According to r2SCAN meta-GGA, YMn2Ge2 (I4/mmm) has an yttrium phonon band centre of 118 cm-1, a manganese phonon band centre of 185 cm-1 and a germanium phonon band centre of 171 cm-1.
At the r²SCAN+rVV10 level, K5AuO2I2 (Pbam) shows a potassium phonon band centre of 122 cm-1, a gold phonon band centre of 92 cm-1, an oxygen phonon band centre of 329 cm-1 and an iodine phonon band centre of 66 cm-1.
According to r²SCAN+rVV10, Sn3TeSe8 (R-3m) has a tin phonon band centre of 125 cm-1, a tellurium phonon band centre of 119 cm-1 and a selenium phonon band centre of 134 cm-1.
At the r²SCAN+U level, MnUO4 (Imma) shows a manganese phonon band centre of 183 cm-1, a uranium phonon band centre of 159 cm-1 and an oxygen phonon band centre of 376 cm-1.
At the r2SCAN meta-GGA level, Sr6GaN5 (P63/mcm) shows a strontium phonon band centre of 131 cm-1, a gallium phonon band centre of 218 cm-1 and a nitrogen phonon band centre of 354 cm-1.
According to r²SCAN+rVV10, GeSeS (Pmm2) has a germanium phonon band centre of 202 cm-1, a selenium phonon band centre of 148 cm-1 and a sulfur phonon band centre of 243 cm-1.
At the r²SCAN+rVV10 level, anti-PbCl2-type Cs2S shows a cesium phonon band centre of 57 cm-1 and a sulfur phonon band centre of 142 cm-1.
At the r2SCAN meta-GGA level, CaIrO3 (Cmcm) shows a calcium phonon band centre of 217 cm-1, an iridium phonon band centre of 191 cm-1 and an oxygen phonon band centre of 452 cm-1.
According to r²SCAN+rVV10, stibioclaudetite (SbAsO3) (P21/c) has an antimony phonon band centre of 155 cm-1, an arsenic phonon band centre of 241 cm-1 and an oxygen phonon band centre of 425 cm-1.
At the r²SCAN+U level, CaW2O6 (C2/m) shows a calcium phonon band centre of 192 cm-1, a tungsten phonon band centre of 176 cm-1 and an oxygen phonon band centre of 461 cm-1.
At the r²SCAN+rVV10 level, BaCa2Sb2 (P-3m1) shows a barium phonon band centre of 74 cm-1, a calcium phonon band centre of 164 cm-1 and an antimony phonon band centre of 94 cm-1.
At the r2SCAN meta-GGA level, YScS3 (Pnma) shows an yttrium phonon band centre of 133 cm-1, a scandium phonon band centre of 207 cm-1 and a sulfur phonon band centre of 236 cm-1.
At the r²SCAN+rVV10 level, AgCuZnGeTe4 (I-4) shows a silver phonon band centre of 89 cm-1, a copper phonon band centre of 133 cm-1, a zinc phonon band centre of 128 cm-1, a germanium phonon band centre of 171 cm-1 and a tellurium phonon band centre of 114 cm-1.
At the r²SCAN+rVV10 level, BaBiCuSe3 (P21/m) shows a barium phonon band centre of 85 cm-1, a bismuth phonon band centre of 75 cm-1, a copper phonon band centre of 95 cm-1 and a selenium phonon band centre of 125 cm-1.
According to r²SCAN+U, MnCrV4O12 (P1) has a mean phonon frequency of 391 cm-1, a Debye characteristic temperature from the first moment of the phonon spectrum of 749 K, a maximum phonon gap width Δω_max of 51 cm-1, a zero-point energy correction of 72.6 meV/atom and a specific heat at constant volume at 298 K of 0.656 J g⁻¹ K⁻¹.
According to r2SCAN meta-GGA, Mg3CdS4 (P-43m) has a magnesium phonon band centre of 259 cm-1, a cadmium phonon band centre of 100 cm-1 and a sulfur phonon band centre of 241 cm-1.